- MnCO3 (rhodochrosite, R-3c, hexagonal axes, 30 atoms per cell, single crystal, X-ray diffraction): unit cell volume (experimental) 307.9 Å³
- BeSe (cF8, F-43m, Z = 4): unit cell volume (experimental) 135.8 Å³
- Pb2Pt2O7 (pyrochlore, Fd-3m, Z = 8, powder, synthesised at 40 kbar, doubled cubic subcell): unit cell volume (experimental) 1093 Å³
- PrNi5 (Zn5Ca type, P6/mmm, Z = 1): unit cell volume (experimental) 84.24 Å³